{"compound": "Fe3Ni2", "space_group": "C2/m", "method": "PET-OMat-S (machine-learned potential)", "unit cell volume [Å³]": 113.5, "number of formula units Z": 2}
{"compound": "Cu₃In", "space_group": "Cmcm, orthorhombic", "method": "DFT-LDA", "unit cell volume [Å³]": 209.9, "number of atoms in the cell": 16}
{"compound": "GePb₂SnTe₄", "space_group": "P4/mmm, tetragonal", "method": "r2SCAN+rVV10", "unit cell volume (8 atoms) [Å³]": 254.2, "volume per atom [Å³]": 31.78}
{"compound": "As₃Mn₃NiRh₂", "space_group": "Amm2, orthorhombic", "method": "r²SCAN", "unit cell volume (18 atoms) [Å³]": 262.3}
{"compound": "B₂CPt₂Y", "space_group": "I4/mmm, tetragonal", "method": "GGA-PBE", "unit cell volume [Å³]": 156.0, "number of atoms in the cell": 12}
{"compound": "BiIn₃", "space_group": "Immm, orthorhombic", "method": "r2SCAN+rVV10", "unit cell volume (Z = 2) [Å³]": 220.7, "volume per atom [Å³]": 27.59}
{"compound": "Be₄C₉Sc₂W₅", "space_group": "R3̄m, rhombohedral", "method": "r²SCAN", "unit cell volume (hexagonal axes, Z = 3) [Å³]": 576.0}
{"compound": "wurtzite InN", "space_group": "P6₃mc, hexagonal", "method": "CAM-B3LYP", "unit cell volume (Z = 2) [Å³]": 61.64, "volume per atom [Å³]": 15.41}
{"compound": "Br₃Cu", "space_group": "R3̄m, rhombohedral", "method": "vdW-DF3-opt2", "unit cell volume (hexagonal axes) [Å³]": 309.9, "number of formula units Z": 3}
{"compound": "CuNi₄W", "space_group": "C2/m, monoclinic", "method": "r²SCAN", "unit cell volume (12 atoms) [Å³]": 137.0}
{"compound": "chalcopyrite InLiTe₂", "space_group": "I4̄2d, tetragonal", "method": "r2SCAN+rVV10", "unit cell volume [Å³]": 522.6, "number of formula units Z": 4}
{"compound": "AgSe₄Y₅", "space_group": "C2/m, monoclinic", "method": "r²SCAN", "unit cell volume (Z = 2) [Å³]": 490.0}
{"compound": "Ge₄LiScZn₄", "space_group": "P4mm, tetragonal", "method": "GGA-PBEsol", "unit cell volume (10 atoms) [Å³]": 176.7, "volume per atom [Å³]": 17.67}
{"compound": "GeCl3F3Si", "space_group": "C2/m", "method": "r2SCAN+D3(BJ)", "unit cell volume [Å³]": 738.4, "number of atoms in the cell": 32}
{"compound": "ordered Hf₀.₂₅Zr₀.₇₅N", "space_group": "Pm3̄m, cubic", "method": "r²SCAN", "unit cell volume [Å³]": 95.38, "number of atoms in the cell": 8, "volume per atom [Å³]": 11.92}
{"compound": "MgP₄", "space_group": "P2₁/c, monoclinic", "method": "r²SCAN", "unit cell volume [Å³]": 197.4, "number of formula units Z": 2}